C2/c Y2SiO5(11-1) on Fm-3m Rh(111)
functional: r2SCAN+rVV10
remark: an idealized interface; this method failed its lab check
relaxed-ion inverse interface capacitance: -0.2 m²/F
relaxed-ion EOT penalty: -0.1 Å